La4Fe4Si5Ge3 (Cm); SevenNet-0 (machine-learned potential); unit-cell volume (32 atoms): 591.8 Å³
calcium peroxide (Pa-3); HSE06 hybrid DFT; unit-cell volume: 159.1 Å³; number of atoms in the cell: 12
Ba-Zn-Al compound BaZn3Al2 (Cmmm); r2SCAN meta-GGA; unit-cell volume (12 atoms): 243.8 Å³; volume per atom: 20.32 Å³
O4-type lithium cobalt oxide; r2SCAN meta-GGA; unit-cell volume (Z = 4): 132.6 Å³; volume per atom: 8.290 Å³
tantalum nitride (Ta2N3) (P-4m2); r2SCAN meta-GGA; unit-cell volume: 51.05 Å³; number of atoms in the cell: 5; volume per atom: 10.21 Å³
rubidium potassium carbide (RbKC2) (Cc); r2SCAN meta-GGA; unit-cell volume: 882.0 Å³; number of atoms in the cell: 32
NbWS3Se (P3m1); GFN1-xTB (tight binding); unit-cell volume: 102.7 Å³; number of formula units Z: 1
copper aluminum chromium selenide (CuAlCr2Se6) (R3); MACE-MPA-0 (machine-learned potential); unit-cell volume (hexagonal axes, 30 atoms): 611.3 Å³; volume per atom: 20.38 Å³
Y-Co-Ga compound Y4Co3Ga16 (P4/mmm); r2SCAN meta-GGA; unit-cell volume (23 atoms): 393.8 Å³
V-Mo-Pd compound V2MoPd (P4/mmm); r2SCAN meta-GGA; unit-cell volume (4 atoms): 57.64 Å³
lithium silver bismuth antimonide (Li4Ag2BiSb) (P-4m2); r²SCAN+rVV10; unit-cell volume (8 atoms): 148.2 Å³; volume per atom: 18.53 Å³
nickel tantalum fluoride (NiTaF6) (I4/mmm); DFT (PBEsol); unit-cell volume (16 atoms): 261.0 Å³
Hf-Au-In compound HfAuIn (F-43m); WC; unit-cell volume: 261.9 Å³; number of formula units Z: 4
BaBi2O(BO3)2 (P6_3/m); r²SCAN+rVV10; unit-cell volume: 984.2 Å³; number of formula units Z: 6
Y-Fe-Sn compound Y6FeSn2 (P-62m); PET-OMat-S (machine-learned potential); unit-cell volume (9 atoms): 247.2 Å³
Sr2CuWO6 (Fm-3m); RPBE; unit-cell volume: 529.8 Å³; number of formula units Z: 4
Zr2SbS (R3m); optB86b-vdW; unit-cell volume (hexagonal axes): 248.2 Å³; number of atoms in the cell: 12
C18H12FNO3 (P-1); r²SCAN+rVV10; unit-cell volume: 632.8 Å³; number of atoms in the cell: 70; volume per atom: 9.040 Å³
sodium vanadium oxide (NaV4O10) (C2/m); PBE+U; unit-cell volume: 402.3 Å³; number of formula units Z: 2; volume per atom: 13.41 Å³
indium aluminum antimonide (In2Al3Sb5) (Cmc2_1); r²SCAN+rVV10; unit-cell volume: 1247 Å³; number of formula units Z: 4
SrAg2GeS4 (I-42m); r2SCAN meta-GGA; unit-cell volume: 361.1 Å³; number of atoms in the cell: 16
sodium aluminum germanide (NaAlGe) (P4/nmm); r²SCANh; unit-cell volume: 126.4 Å³; number of atoms in the cell: 6; volume per atom: 21.07 Å³
β-silver bismuth selenide; PET-OMat-S (machine-learned potential); unit-cell volume (hexagonal axes, Z = 3): 303.0 Å³; volume per atom: 25.25 Å³
rubidium lithium tantalum oxide (RbLi3Ta4O12) (Im-3); r2SCAN meta-GGA; unit-cell volume: 449.2 Å³; number of formula units Z: 2
Be3B2C4N4 (C2); r²SCAN+rVV10; unit-cell volume: 301.9 Å³; number of atoms in the cell: 26
In3Ga4P4As3 (R3m); SevenNet-l3i5 (machine-learned potential); unit-cell volume (hexagonal axes): 1028 Å³; number of formula units Z: 3
monoclinic NbTe2 (C2/m); r²SCAN+rVV10; unit-cell volume: 479.5 Å³; number of atoms in the cell: 18
iridium platinum silicide (IrPtSi) (P4/nmm); SevenNet-l3i5 (machine-learned potential); unit-cell volume: 90.66 Å³; number of atoms in the cell: 6; volume per atom: 15.11 Å³
lanthanum aluminum tantalum oxide (La2AlTaO7) (Cmmm); MACE-MPA-0 (machine-learned potential); unit-cell volume: 318.7 Å³; number of formula units Z: 2; volume per atom: 14.49 Å³
Sr2HoCu2GaO7 (Ima2); r²SCAN+U; unit-cell volume (Z = 4): 670.3 Å³; volume per atom: 12.89 Å³
rubidium potassium manganese chloride (RbKMnCl5) (Pmmm); r²SCAN+U; unit-cell volume: 239.3 Å³; number of formula units Z: 1; volume per atom: 29.91 Å³
copper palladium fluoride (Cu2Pd3F10) (P2_1/c); r²SCANh; unit-cell volume (Z = 2): 385.2 Å³